First-principles data

cubic Ni₆Zn₂C (nickel zinc carbide) (Fm-3m), (111) slab, 4.2 Å film | r²SCAN | mean distance to the nearest neighbour 2.003 Å | distance between the film's outermost nuclei 2.297 Å | shortest distance between two atoms 1.844 Å
orthorhombic Gd₂TeSe₂ (Immm) | r²SCAN+rVV10 shifted to the HSE06 gap | theoretical onset above band gap 0.35 eV | onset of direct absorption at 10 per μm 2.71 eV | direct absorption at 589 nm 0.00 per μm | efficiency of an ideal solar cell 0.5 μm thick by direct absorption 11.2 %
orthorhombic Sc₂S₃ (scandium sulfide) (Fddd), Mo_Sc defect (site 1 of 2), 1 in 16 | r²SCAN | theoretical widest gap near the Fermi level 0.766 eV | theoretical gap between filled and empty levels 0.766 eV; vs observed: undoped Sc2S3 (Fddd): band gap = 2.8 eV
Mn₃Al₂Si₃O₁₂ garnet, (110) slab | r²SCAN | surface energy 1.90 J/m2